DFT results

Q: What does r2SCAN+rVV10 give for Ba$_{2}$YS$_{3}$ (space group P$\bar{3}$m1)?
A: The resistivity–mean free path product along the worst axis is 78.5 ×10⁻¹⁶ Ω m².

Task: estimate the DFT-r2SCAN result for VRh$_{6}$Ga$_{5}$ (space group Cmmm).
Answer: resistivity–mean free path product along the worst axis 24.2 ×10⁻¹⁶ Ω m²

Task: estimate the DFT-r2SCAN result for niobium monosulfide (NbS) (space group I4$_{1}$md).
Answer: resistivity–mean free path product along the worst axis 16.8 ×10⁻¹⁶ Ω m²

Q: What does DFT-r2SCAN give for Sc4MgAg5 (space group P4/mmm)?
A: The resistivity–mean free path product along the worst axis is 13.6 ×10⁻¹⁶ Ω m².

Task: estimate the DFT-r2SCAN result for Ni$_{2}$Pd$_{6}$Au (space group C2/m).
Answer: resistivity–mean free path product along the worst axis 15.7 ×10⁻¹⁶ Ω m² and spin polarization of the current 55 %

Task: estimate the DFT-r2SCAN result for LaY$_{3}$Mg$_{6}$ (space group P2$_{1}$/m).
Answer: resistivity–mean free path product along the worst axis 34.9 ×10⁻¹⁶ Ω m² and spin polarization of the current 3 %

Task: estimate the DFT-r2SCAN result for Ti$_{2}$Nb$_{3}$B$_{6}$ (space group Cmmm).
Answer: resistivity–mean free path product along the worst axis 30.2 ×10⁻¹⁶ Ω m²

Q: What does DFT-r2SCAN give for Y$_{2}$ScNi$_{2}$ (space group C2/m)?
A: The resistivity–mean free path product along the worst axis is 40.6 ×10⁻¹⁶ Ω m².

Task: estimate the DFT-r2SCAN result for YNbGa (space group P4/nmm).
Answer: resistivity–mean free path product along the worst axis 77.4 ×10⁻¹⁶ Ω m²

Q: What does DFT-r2SCAN give for Ca2Pt2Au (space group C2/c)?
A: The resistivity–mean free path product along the worst axis is 34.7 ×10⁻¹⁶ Ω m².

Q: What does DFT-r2SCAN give for MgPt$_{2}$Sn$_{2}$ (space group C2/m)?
A: The resistivity–mean free path product along the worst axis is 32.4 ×10⁻¹⁶ Ω m².

Task: estimate the DFT-r2SCAN result for LaRhSn (space group Pnma).
Answer: resistivity–mean free path product along the worst axis 43.3 ×10⁻¹⁶ Ω m²